Simulation summary

* Ca$_5$Si$_2$N$_6$ (space group C2/m), Si on the N site, 4i site at (0.39, 0, 0.58): r2SCAN with HSE06 band edges emission FWHM at 300 K for electron capture in charge state 0 0.48 eV
* La2SiO4Se (space group Pbcm), Mg on La's site, site 4d at 0.38 0.54 0.25: DD-RSH-CAM (remark: further charges may be stable) ε(+/-) − E$_v$ 1.17 eV, E$_c$ − ε(+/-) 3.24 eV
* amorphous Sn–In–W–O (19.2 at.% Sn, 13.6 at.% In, 2.1 at.% W and 65.1 at.% O): r2SCAN+rVV10 (remark: a learned potential made the glass) k$_{min}$(300 K) in the Cahill-Pohl model 0.90 W/(m·K), high-T Cahill-Watson-Pohl minimum thermal conductivity 1.0 W/(m·K), longitudinal wave velocity 4.96 km/s, shear sound velocity 2.52 km/s
* NiSb–a-HfO$_2$ interface: r²SCAN (remark: a learned potential made the glass) work function of the metal surface exposed by separating the interface 4.51 eV, unrelaxed work of separation 0.210 J/m^2
* intermetallic CoCu$_3$ (space group P$\bar{6}$m2), double counting: fixed, bands: r2scan, kelvin: 600: r2SCAN+DMFT at 600 K with a fixed double counting, paramagnetic, with an assumed rate for phonons (remark: with mostly assumed scattering) DMFT resistivity at 600 K 31 μΩ cm
* cubic GaAs(110) grown on tetragonal Ga$_2$AsP(100) [zincblende (110)], fit 3: r2SCAN+rVV10 with dielectric-dependent hybrid r2SCAN band edges (remark: this method missed its lab check) VBM of the film relative to the substrate 0.16 eV, CBM of the film relative to the substrate -0.34 eV
* intermetallic SrAu$_2$ (space group Imma): r²SCAN centroid of the Sr-projected phonon DOS 103 cm⁻¹, centroid of the Au-projected phonon DOS 70 cm⁻¹
* K$_4$LiMg$_2$GaAs$_4$ (space group I$\bar{4}$2m): HSE06 calculated smallest direct band-gap energy E$_g$,dir 1.93 eV
* Tl2O2BrCl (space group Pmm2): r2SCAN+SOC r2SCAN-calculated gap including spin-orbit effects 1.07 eV
* lanthanum palladium antimonide LaPdSb (space group P6$_3$mc): r2SCAN+rVV10 elastic shear modulus 36.6 GPa, Young's modulus E 96.1 GPa, lateral contraction ratio ν 0.31, density 8.09 g/cc, bulk modulus of elasticity 80.8 GPa, elastic anisotropy (universal index) 0.32
* amorphous GeAsTeSe (atomic ratio Ge:As:Te:Se = 36:20:19:25): r²SCAN (remark: a learned potential made the glass) static dielectric constant 18.755
* amorphous Si–B–O (20.1 at.% Si, 15.8 at.% B and 64 at.% O): r2SCAN+rVV10 (remark: a learned potential made the glass; the cells have voids) harmonic heat capacity at 100 K 0.294 J/(g K), harmonic heat capacity at 150 K 0.443 J/(g K), harmonic heat capacity at 200 K 0.573 J/(g K), harmonic heat capacity at 250 K 0.687 J/(g K), harmonic heat capacity at 300 K 0.785 J/(g K), harmonic heat capacity at 400 K 0.943 J/(g K)
* ScHf2Ni4Si4 (space group Immm): r²SCAN interband ε$_2$ averaged over 800–2500 nm 24
* Zr3Cu2Zn (space group Cmmm): r²SCAN electron occupation of the 4d subshell per zirconium atom 3.3, DOS-weighted average of E − E$_F$ over occupied Zr 4d states -1.90 eV, electron occupation of the 3d subshell per copper atom 9.6, DOS-weighted average of E − E$_F$ over occupied Cu 3d states -3.35 eV, electron occupation of the 3d subshell per zinc atom 9.9, DOS-weighted average of E − E$_F$ over occupied Zn 3d states -7.31 eV
* NbFe4Ru (space group F-43m): r²SCAN electric field gradient V$_{zz}$ at Nb 0.00 ×10²¹ V/m², electric field gradient V$_{zz}$ at Fe -5.35 ×10²¹ V/m², EFG asymmetry parameter η at the Fe site 0.00, electric field gradient V$_{zz}$ at Ru 0.00 ×10²¹ V/m²
* C$_9$H$_{12}$N$_2$O (space group P2$_1$): r2SCAN+rVV10 b-axis hole effective mass 2.6 m0